DFT results

orthorhombic SrZrO₃ [Pnma, No. 62]; r²SCAN; magnetic moment: 0.00 μB per atom
tetragonal Ti₄NiGe₃ [I4/mcm, No. 140]; r²SCAN; magnetic moment: 0.41 μB per atom
rhombohedral Cu₉Au₅ [R3̄m, No. 166]; r²SCAN; magnetic moment: 0.00 μB per atom
RuGaF6 [R-3]; r2SCAN-L; magnetic moment: 0.12 μB per atom
monoclinic Na₃Pu₂HfSe₆ [C2/m, No. 12]; r2SCAN+rVV10; magnetic moment: 0.92 μB per atom
TaSiAs [P4/nmm]; LDA; magnetic moment: 0.00 μB per atom
tetragonal Mn₂ZrSe₄ [P4₁22, No. 91]; r²SCAN; magnetic moment: 0.00 μB per atom
tetragonal Cu₂CoSiTe₄ [I4̄2m, No. 121]; WC (remark: not the ground state); magnetic moment: 0.31 μB per atom
tetragonal MgSnSe [P4/nmm, No. 129]; r2SCAN+rVV10; magnetic moment: 0.00 μB per atom
cubic YMn₇O₁₂ [Im3̄, No. 204]; r2SCAN+U; magnetic moment: 1.40 μB per atom
W23Si44Bi8As2 [Pmmm]; r²SCAN; magnetic moment: 0.00 μB per atom
hexagonal FePt₂ [P6₃/mmc, No. 194]; r²SCAN; magnetic moment: 1.37 μB per atom